First-principles data

According to PBE0, Ca4IrO6 (space group R-3c) has a volume of the unit cell (hexagonal axes, Z = 6) of 842.2 Å³ and a volume per atom of 12.76 Å³.
At the r2SCAN+D4 level, trigonal Sb2Se (space group #164) shows a unit cell volume (Z = 3) of 263.2 Å³.